crystal; symmetry; method; width of hyperbolic range [eV]; mean interband ε2 from 800 to 2500 nm
Mg2SnS; R-3m; DFT-r2SCAN; 1.08; 1.3
ZnZr₂Mg₂; No. 139; DFT-r2SCAN; 0.00; 40
Sn₄ZnIr₃Ba₂; No. 115; DFT-r2SCAN; 0.00; 33
ScPdCu; Cmcm; DFT-r2SCAN; 0.00; 32
Al₇Ga₆; No. 12; DFT-r2SCAN; 0.00; 108
Zn₃MgBa₄; No. 123; DFT-r2SCAN; 0.00; 22
1T-palladium diselenide; -; r2SCAN+rVV10; 0.00; 46
In₂Mg₅Si₂; No. 64; DFT-r2SCAN; 0.00; 48
SrRhPtGe2; I-4m2; DFT-r2SCAN; 0.00; 25
ZnPd₃Sc₂; No. 164; DFT-r2SCAN; 0.00; 29
BaAuGe; P63/mmc; DFT-r2SCAN; 0.35; 12
Sn₂Ni₆Si; No. 189; DFT-r2SCAN; 0.00; 31
BaPd2InSn; P4/nmm; DFT-r2SCAN; 0.00; 39
PtNiTe₃; No. 166; r2SCAN+rVV10; 0.00; 43
GaAu₄Ge; No. 10; DFT-r2SCAN; 0.00; 55
Mg5Pt2Bi2; Cmce; DFT-r2SCAN; 0.00; 54
Pt₃MgCa₂Ge₄; No. 115; DFT-r2SCAN; 0.00; 28
In₄PtRhSc₂; No. 38; DFT-r2SCAN; 0.00; 31
Sr2Ni2Si; R-3m; r2SCAN+rVV10; 0.40; 14
Ag₇Ca₂; No. 63; DFT-r2SCAN; 0.00; 42
PdLaGeSi; No. 63; DFT-r2SCAN; 0.00; 24
Ga₄Ru₂NiSc; No. 166; DFT-r2SCAN; 0.00; 39
ZnPt₃Mg₂; No. 164; DFT-r2SCAN; 0.00; 20
NiPd5; P4/mmm; DFT-r2SCAN; 0.00; 46